Q: What does r2SCAN+U give for trigonal TiMgTeO<sub>6</sub> (P312)?
A: The magnetic moment per formula unit is 0.00 μB.

Q: What does r2SCAN+U give for monoclinic UNaIBr<sub>4</sub> (C2/m)?
A: The magnetic moment per formula unit is 0.00 μB.

Q: What does AM05 give for trigonal Co-Cu compound CoCu (P3m1)?
A: The magnetic moment per formula unit is 1.60 μB.

Task: estimate the r2SCAN result for Pt2Be2Si (P3m1).
Answer: magnetic moment per formula unit 0.00 μB

Q: What does r2SCAN+rVV10 give for orthorhombic potassium sodium hafnium telluride (K<sub>3</sub>NaHfTe<sub>4</sub>) (Pnma)?
A: The magnetic moment per formula unit is 0.00 μB.

Task: estimate the r2SCAN result for hexagonal Th-Al compound ThAl<sub>3</sub> (P6<sub>3</sub>/mmc).
Answer: magnetic moment per formula unit 0.00 μB

Q: What does r2SCAN give for rhombohedral Rh<sub>2</sub>SbTe<sub>6</sub> (R-3)?
A: The magnetic moment per formula unit is 0.00 μB.

Q: What does HSE06 give for skutterudite EuRu₄Sb₁₂?
A: The magnetic moment per formula unit is 6.98 μB.

Q: What does r2SCAN give for tetragonal zirconium tin silicide (Zr<sub>16</sub>SnSi<sub>7</sub>) (I422)?
A: The magnetic moment per formula unit is 0.00 μB.

Task: estimate the r2SCAN result for U2Co3Si (P63/mmc) (remark: other calculations of this phase find no net moment).
Answer: magnetic moment per formula unit 2.32 μB

Task: estimate the r2SCAN+U+rVV10 result for triclinic bismuth copper oxide (Bi<sub>2</sub>CuO<sub>4</sub>) (P-1).
Answer: magnetic moment per formula unit 0.00 μB

Q: What does PBE give for hexagonal Ir-Co compound IrCo<sub>7</sub> (P-6m2)?
A: The magnetic moment per formula unit is 11.46 μB.